Formula	Symmetry	Theory	Remark	Result
KLaSnF6	P3	r2SCAN meta-GGA	-	cell volume (9 atoms) 141.6 Å³
MgZnSe<sub>2</sub>	No. 160	DFT (PBEsol)	-	cell volume (hexagonal axes, 24 atoms) 580.3 Å³
Ge<sub>6</sub>TeSe<sub>5</sub>	No. 8	PET-MAD-S 1.6 (machine-learned potential)	doubtful: it relaxed to a cell whose proportions differ from the given one's by over 8%	cell volume 588.5 Å³; number of atoms in the cell 24
ZrMoWTiO<sub>8</sub>	No. 6	AM05	-	cell volume 137.4 Å³; number of formula units Z 1